PBEsol predicts that Mg3ReH7 in P63/mmc has a unit cell volume (22 atoms) of 210.3 Å³.
r2SCAN gives SbGa2NAs2 in Imm2 a unit cell volume (12 atoms) of 249.5 Å³.
HSE06 gives NaLi2BiCl6 in R3 a unit cell volume (hexagonal axes, Z = 3) of 722.7 Å³.
PET-MAD-S 1.6 (machine-learned potential) predicts that AlInGa2As3Sb in Amm2 has a unit cell volume of 410.9 Å³ and a number of atoms in the cell of 16.
r2SCAN gives LaYNi10 in Pmmm a unit cell volume (Z = 1) of 163.4 Å³.
PBEsol predicts that InAl5As6 in P3m1 has a unit cell volume of 285.0 Å³, a number of formula units Z of 1 and a volume per atom of 23.75 Å³.
SevenNet-l3i5 (machine-learned potential) gives TaV2C in Cmcm a unit cell volume (Z = 4) of 188.0 Å³.
AM05 gives Hf2TiO6 in P-3m1 a unit cell volume of 90.71 Å³ and a number of formula units Z of 1.
PET-OMAD-S (machine-learned potential) predicts that Ta5Pt3Si8 in Pm has a unit cell volume (Z = 1) of 239.0 Å³.
PBE predicts that MnS in R-3m has a unit cell volume (hexagonal axes, 6 atoms) of 101.3 Å³ and a volume per atom of 16.88 Å³.
PBEsol predicts that AgCuPdSn in Pmm2 has a unit cell volume (Z = 2) of 127.8 Å³ and a volume per atom of 15.97 Å³.
GAM predicts that In4AlSb5 in I-4m2 has a unit cell volume of 737.3 Å³ and a number of formula units Z of 2.